Calculated properties

Task: estimate the r2SCAN+rVV10 result for Nb3InBi (#99) (remark: the magnetic order is undecided).
Answer: largest local moment 0.22 μB, μ0M 0.00 T, absolute spin polarisation at the Fermi level 0.00 % and FM stabilisation energy against the most favourable competing order -1 meV per magnetic atom

Q: What does r2SCAN+U give for potassium tetrafluoroferrate(III) (#63)?
A: The largest local moment is 4.03 μB, the μ0M is 0.00 T and the FM stabilisation energy against the most favourable competing order is -96 meV per magnetic atom.